## B1 YSb
PET-OMat-S (machine-learned potential) results
unit cell volume: 239.2 Å³
number of formula units Z: 4

## Cd₂CuC₁₀N₄O₈H₁₄Cl₄ [P-1]
DFT-PBEsol results
unit cell volume: 527.9 Å³
number of atoms in the cell: 43

## alpha-Mg2V2O7 [P21/c]
DFT-r2SCAN results
conventional cell volume (44 atoms): 514.4 Å³

## Al1 As4 In3 [P-43m]
DFT (LDA) results
volume of the conventional unit cell: 209.2 Å³
number of atoms in the cell: 8

## Cd3 Hg4 Mg4 Zn1 [P-43m]
r²SCAN+SOC results
conventional cell volume: 278.4 Å³
number of formula units Z: 1

## InAl2Sb3 [Imm2]
DFT-r2SCAN results
volume of the conventional unit cell (Z = 2): 375.3 Å³

## Hf5 S4 Zr3 [Cm]
DFT-PBEsol results
unit cell volume: 459.5 Å³
number of formula units Z: 2

## Ge2 La1 Si3 [Imm2]
DFT-r2SCAN results
unit-cell volume (12 atoms): 235.9 Å³

## Al2 Co1 Fe4 [R-3m]
DFT-PBEsol results
cell volume V (hexagonal axes, 21 atoms): 235.4 Å³

## Sc2PdRh [P4/mmm]
DFT-HSE06 results
volume of the unit cell: 68.93 Å³
number of atoms in the cell: 4

## Zr2GaBiTe2 [P-4m2]
DFT-PBEsol results
unit cell volume: 138.5 Å³
number of formula units Z: 1
volume per atom: 23.08 Å³

## AlN [Fm-3m]
DFT-PBE results
unit cell volume: 67.33 Å³
number of atoms in the cell: 8